According to GGA-PBE, GaAlP2 [P3m1] has a unit-cell volume of 333.9 Å³ and a number of formula units Z of 4.
At the SevenNet-0 (machine-learned potential) level, CaAuBi [P63/mmc] shows a unit cell volume (6 atoms) of 168.8 Å³.
According to SCAN+rVV10, ScZr2PdCu2Al3 [Amm2] has a unit cell volume of 299.1 Å³ and a number of atoms in the cell of 18.
At the HSE06 level, LaBiO3 [R3c] shows a unit-cell volume (hexagonal axes) of 535.2 Å³, a number of formula units Z of 6 and a volume per atom of 17.84 Å³.
At the r²SCAN level, Ga2MoO6 [P63/mmc] shows a cell volume V of 474.5 Å³, a number of atoms in the cell of 36 and a volume per atom of 13.18 Å³.
At the r²SCAN+rVV10 level, NaBeP [P4/nmm] shows a unit-cell volume (6 atoms) of 93.42 Å³.
According to GFN1-xTB (tight binding), Si3Ge2C3 [Fmm2] has a volume of the conventional unit cell of 454.2 Å³, a number of atoms in the cell of 32 and a volume per atom of 14.19 Å³.
At the MACE-MPA-0 (machine-learned potential) level, Pb2AlNbO6 [Pmm2] shows a unit cell volume (Z = 1) of 130.1 Å³ and a volume per atom of 13.01 Å³.
According to Stillinger-Weber (force field), Cd3ZnS4 [R3m] has a unit cell volume (hexagonal axes) of 562.3 Å³, a number of formula units Z of 3 and a volume per atom of 23.43 Å³.
According to r²SCAN+U, SrFe2(SeO3)4 [P2/m] has a volume of the unit cell of 275.9 Å³ and a number of formula units Z of 1.
At the HISS level, B5N2P2As [Cm] shows a unit cell volume of 186.3 Å³, a number of formula units Z of 2 and a volume per atom of 9.313 Å³.
At the r²SCAN level, CsTlPdSe2 [Imm2] shows a unit cell volume (10 atoms) of 309.2 Å³.
At the HISS level, Ti3Te2Se [R32] shows a volume of the conventional unit cell (hexagonal axes, 18 atoms) of 345.2 Å³.
According to r²SCAN, RhAu5 [Cm] has a unit cell volume of 203.6 Å³ and a number of formula units Z of 2.
At the GFN1-xTB (tight binding) level, SnSi4 [C2/m] shows a cell volume V (20 atoms) of 472.9 Å³.
At the r²SCAN level, Cs2KTbCl6 [Fm-3m] shows a cell volume (Z = 4) of 1406 Å³.